DFT results

ThSiSe [I4/mmm] by r²SCAN => cell volume V 284.3 Å³, number of formula units Z 4